DFT results

[r2SCAN+rVV10] Er(OH)₂Cl (space group P2₁/m, #11) (remark: 4f levels left out): theoretical Eg (1L) = 5.02 eV
[r²SCAN] ReOs₃Si₄ (space group R3, #146): ρ = 13.44 g/cm³, formation energy with respect to competing phases = 42 meV atom⁻¹, cohesive energy per atom = 6.67 eV per atom, N(EF) = 0.45 per eV per atom
[GGA-PBEsol] Pb7S5Se2 (space group R-3m), neutral Se vacancy, 42-atom cell, from the pure elements: defect formation enthalpy ΔHf = 2.12 eV
[r2SCAN+rVV10] IrCo (space group Pnma, #62): N(E) within ~0.2 eV of EF = 1.058 states/eV per atom, spin polarisation of the electronic states near the Fermi level = 0.44 %, largest single-site spin moment (m_max) = 1.888 μB
[r2SCAN+U] LiNi₄O₅ (space group I4/m, #87): maximum local moment m_max = 1.56 μB, μ_0M_s = 0.00 T, magnitude of the spin polarisation P at the Fermi energy = 0.00 %, energetic preference for ferromagnetism over the lowest-lying alternative ordering = -26 meV per magnetic atom
[r²SCAN] Ag₂AlTi₂S₆ (space group C2/m, #12): electric field gradient (EFG) Vzz at silver nuclei = -15.5 ×10²¹ V/m², (Vxx − Vyy)/Vzz at the Ag site = 0.33, electric field gradient (EFG) Vzz at aluminum nuclei = 1.61 ×10²¹ V/m², (Vxx − Vyy)/Vzz at the Al site = 0.14, absolute value of the nuclear quadrupole coupling constant of aluminum = 5.72 MHz, Al NQR frequency ν_NQR (highest line) = 1.71 MHz
[r²SCAN] BaLaGa₄ (space group Immm, #71): electric field gradient (EFG) Vzz at barium nuclei = 6.03 ×10²¹ V/m², (Vxx − Vyy)/Vzz at the Ba site = 0.70, absolute value of the nuclear quadrupole coupling constant of barium = 34.4 MHz, Ba NQR frequency ν_NQR (highest line) = 18.5 MHz, electric field gradient (EFG) Vzz at lanthanum nuclei = -5.14 ×10²¹ V/m², (Vxx − Vyy)/Vzz at the La site = 0.33
[r2SCAN+U] ScCrAsO6 (space group P42nm): m* of holes parallel to the (001) plane = 2.4 m₀, hole effective mass along [001] = 4.0 m₀
[HSE06+SOC] SrGa2B2O7 (space group Cmcm), electrons: Seebeck coefficient α for a doping density of 1e+18/cm³ at room temperature = -384 uV/K, Seebeck coefficient α for a doping density of 1e+19/cm³ at room temperature = -195 uV/K, Seebeck coefficient α for a doping density of 1e+20/cm³ at room temperature = -60 uV/K
[r2SCAN+rVV10] RbTlCdBr₆ (space group P312, #149): hull distance = 31 meV atom⁻¹, cohesive energy per atom = 2.53 eV per atom, ρ = 4.52 g/cm³, formation energy E_f calculated with spin–orbit coupling (SOC) = -1.031 eV per atom
[HSE06+SOC] Cd₂P₃I (space group C2/c, #15), electrons: (S²σ/τ)_max at room temperature = 6.3 ×10¹⁰ W/(m K² s), (S²σ/τ)_max at T = 600 K = 19 ×10¹⁰ W/(m K² s), (S²σ/τ)_max at T = 900 K = 37 ×10¹⁰ W/(m K² s)
[r2SCAN+rVV10] C2H10Cl2N2 (space group P21/c): electric field gradient (EFG) Vzz at carbon nuclei = 3.61 ×10²¹ V/m², (Vxx − Vyy)/Vzz at the C site = 0.40, electric field gradient (EFG) Vzz at nitrogen nuclei = 2.52 ×10²¹ V/m², (Vxx − Vyy)/Vzz at the N site = 0.11, absolute value of the nuclear quadrupole coupling constant of nitrogen = 1.25 MHz, N NQR frequency ν_NQR (highest line) = 0.969 MHz